DFT results

When the 119Sn Mössbauer effect in Ho₃Ag₄Sn₄ [Immm, #71] is calculated with r²SCAN, the average isomer shift relative to CaSnO₃ or SnO₂ is 1.70 mm/s.
We ran r²SCAN on Zr₃InS [Cmcm, #63] and found that its ε″ (interband, 3 eV) is 14 and its ε″ (interband, 5 eV) is 7.6.
When LaBiTe [Pnma, #62] is calculated with GGA-PBEsol, the bulk modulus B is 56 GPa.
We ran r²SCAN on Mg8Ag2Ga [Immm] and found that its ε″ (interband, 0.5 eV) is 73, its ε″ (interband, 0.75 eV) is 48, its ε″ (interband, 1 eV) is 27, its ε″ (interband, 1.25 eV) is 30, its ε″ (interband, 1.5 eV) is 42 and its ε″ (interband, 2 eV) is 30.
We ran r²SCAN on BaGeB₂S₆ [P1, #1] and found that its elastic constant C24 is 6.4 GPa, its elastic constant C25 is 1.6 GPa, its elastic constant C26 is 3.7 GPa, its elastic constant C34 is 5.9 GPa, its elastic constant C35 is -4.8 GPa and its elastic constant C36 is 1.6 GPa.
When the TiRuO₄(001) surface [P2₁/c, #14] (thickness t = 4.9 Å) is calculated with MACE-MPA-0 (machine-learned potential), the surface formation energy is 0.98 J/m^2.
When Fr₂SrP₂O₇ [C2/c, #15] is calculated with r²SCAN, the energy above the hull (EAH) is 0.0 meV atom⁻¹, the density is 5.47 g cm⁻³ and the DFT+SOC formation energy is -2.683 eV atom⁻¹.
When BaRu4Ge4 [I4/m] is calculated with r²SCAN (remark: metallic, and in good metals electrons carry most of the heat), the ratio of bulk to shear moduli (K/G) is 2.75, the speed of longitudinal sound waves is 5.03 km/s, the transverse elastic wave velocity vt is 2.49 km/s, the average acoustic velocity is 2.79 km/s, the Debye temperature is 315 K and the minimum lattice thermal conductivity κ_min is 0.80 W m⁻¹ K⁻¹.
When LaInO [P4/nmm, #129] is calculated with HSE06, the calculated electronic band gap Eg with SOC included is 0.00 eV.
We ran r²SCAN on YIrBN [P4/nmm] and found that its calculated electronic band gap Eg with SOC included is 0.00 eV.
We ran r²SCAN on YMg₂Ir [Cmcm, #63] and found that its hyperbolic window width is 0.00 eV and its mean ε2 over 800–2500 nm (interband only, no Drude term) is 31.
We ran r2SCAN+rVV10 on amorphous Ge₀.₂₈Te₀.₆₂Se₀.₁ (remark: a learned potential made the glass; this method failed its lab check; its conductivities tend to be low) and found that its vibrational thermal conductivity at 100 K in the Allen–Feldman model is 0.122 W m⁻¹ K⁻¹, its vibrational thermal conductivity at 150 K in the Allen–Feldman model is 0.127 W m⁻¹ K⁻¹, its vibrational thermal conductivity at 200 K in the Allen–Feldman model is 0.128 W m⁻¹ K⁻¹, its vibrational thermal conductivity at 250 K in the Allen–Feldman model is 0.129 W m⁻¹ K⁻¹, its vibrational thermal conductivity at 400 K in the Allen–Feldman model is 0.130 W m⁻¹ K⁻¹ and its vibrational thermal conductivity at 500 K in the Allen–Feldman model is 0.130 W m⁻¹ K⁻¹.